First-principles data

FeLu4SbO10 (Pm, no. 6)
functional: r²SCAN+U
stabilisation energy of spiral magnetic order with respect to the lowest-energy collinear order: 2.2 meV per magnetic atom
turn angle per unit length of the magnetic spiral: 222 ° per nm
spin-spiral wavelength λ: 16 Å
angular deviation δθ from collinearity for the nearest twisted spin pair in the magnetic spiral: 77 deg

Y2CuFeO5 (P31m)
functional: r²SCAN+U
stabilisation energy of spiral magnetic order with respect to the lowest-energy collinear order: 0.0 meV per magnetic atom
angular deviation δθ from collinearity for the nearest twisted spin pair in the magnetic spiral: 0.00 deg
turn angle per unit length of the magnetic spiral: 0 ° per nm

MoCaO3 (Pnma, no. 62)
functional: r²SCAN+U
stabilisation energy of spiral magnetic order with respect to the lowest-energy collinear order: 0.0 meV per magnetic atom
fractional lowering of the spin-twist energy by competing exchange: 5 %
angular deviation δθ from collinearity for the nearest twisted spin pair in the magnetic spiral: 0.00 deg
turn angle per unit length of the magnetic spiral: 0 ° per nm